First-principles data

- triclinic C8H9I3O2Te (P-1, No. 2): r²SCAN+rVV10 shifted to the HSE06 gap refractive index for 589 nm light polarised at an angle of 28° to the a-axis 2.01, index of refraction at 589 nm for polarization perpendicular to the ac-plane 2.64, refractive index at 589 nm at 16° to the c axis 3.38
- rhombohedral PbAl2Sb2O7 (R32, No. 155): r²SCAN shifted to the HSE06 gap with spin–orbit coupling index of refraction at 589 nm for light polarized perpendicular to the c-axis 2.05, refractive index for 589 nm light polarised parallel to the c-axis 1.97
- rhombohedral Pb2CeFeO6 (R3, No. 146): r²SCAN+U shifted to the HSE06 gap index of refraction at 589 nm for light polarized perpendicular to the c-axis 2.72, refractive index for 589 nm light polarised parallel to the c-axis 2.43
- monoclinic PbScO(AsO4) (C2/c, No. 15): r²SCAN shifted to the HSE06 gap refractive index nearly perpendicular to (100) at a wavelength of 589 nm 1.99, refractive index for 589 nm light polarised parallel to the b-axis 2.06, refractive index at 589 nm at 8° to the c axis 2.06
- monoclinic C8H8K2O8Zn (C2/c, No. 15): r²SCAN+rVV10 shifted to the HSE06 gap real part of the refractive index for E ∥ a at 589 nm 1.57, RI (λ = 589 nm, ⊥ ab plane) 1.59, refractive index for 589 nm light polarised parallel to the b-axis 1.60
- alpha-NaSbS2: r²SCAN shifted to the HSE06 gap refractive index for 589 nm light polarised parallel to the b-axis 2.84, refractive index nearly perpendicular to (100) at a wavelength of 589 nm 3.08, refractive index at 589 nm at 6° to the c axis 3.45
- monoclinic Ca4SbAsBr2 (P2/m, No. 10): r²SCAN+rVV10 shifted to the HSE06 gap refractive index nearly perpendicular to (100) at a wavelength of 589 nm 2.67, refractive index for 589 nm light polarised parallel to the b-axis 2.82, refractive index at 589 nm at 3° to the c axis 2.92
- monoclinic Sr6PN2F3 (C2/m, No. 12): r²SCAN shifted to the HSE06 gap refractive index for 589 nm light polarised parallel to the c-axis 2.34, refractive index for 589 nm light polarised parallel to the b-axis 2.41, refractive index n at 589 nm for polarisation normal to (100) 2.45
- monoclinic C3H10NBr (P21/m, No. 11): r²SCAN+rVV10 shifted to the HSE06 gap refractive index at 589 nm at 33° to the c axis 1.65, refractive index for 589 nm light polarised parallel to the b-axis 1.65, refractive index for 589 nm light polarised at an angle of 47° to the a-axis 1.69
- hexagonal AcSeF (P63/mmc, No. 194): r²SCAN shifted to the HSE06 gap index of refraction at 589 nm for light polarized perpendicular to the c-axis 2.31, refractive index for 589 nm light polarised parallel to the c-axis 2.39
- β′-As2Te3 (P21/m): r²SCAN+rVV10 shifted to the HSE06 gap refractive index for 589 nm light polarised parallel to the b-axis 5.41, refractive index for 589 nm light polarised at an angle of 3° to the a-axis 5.31, refractive index at 589 nm for light polarized nearly perpendicular to the ab plane 6.96 [experiment: As2Te3 (phase not stated): refractive index = 3.8 (film, wavelength 1-8 um)]
- triclinic Li2PbThBr8 (P-1, No. 2): r²SCAN shifted to the HSE06 gap with spin–orbit coupling refractive index at 589 nm in a direction 30° from the b axis 1.92, refractive index at 589 nm at 31° to the c axis 2.01, refractive index for 589 nm light polarised at an angle of 47° to the a-axis 2.03
- monoclinic Li3Zn2SbO6 (C2/m, No. 12): r²SCAN shifted to the HSE06 gap RI (λ = 589 nm, ⊥ ab plane) 1.84, refractive index for 589 nm light polarised parallel to the b-axis 1.89, real part of the refractive index for E ∥ a at 589 nm 1.89
- monoclinic PbCPH6Cl3 (Pm, No. 6): r²SCAN shifted to the HSE06 gap with spin–orbit coupling refractive index for 589 nm light polarised at an angle of 43° to the a-axis 2.12, refractive index for 589 nm light polarised parallel to the b-axis 2.20, refractive index at 589 nm at 36° to the c axis 2.22
- monoclinic Cs3AcBi2Se6 (C2/m, No. 12): r²SCAN shifted to the HSE06 gap with spin–orbit coupling RI (λ = 589 nm, ⊥ ab plane) 3.07, refractive index for 589 nm light polarised parallel to the b-axis 3.54, real part of the refractive index for E ∥ a at 589 nm 3.56
- monoclinic Li2Fe(HPO4)(PO4) (P21, No. 4): r²SCAN+U shifted to the HSE06 gap refractive index at 589 nm at 22° to the c axis 1.74, refractive index for 589 nm light polarised parallel to the b-axis 1.75, refractive index for 589 nm light polarised at an angle of 36° to the a-axis 1.77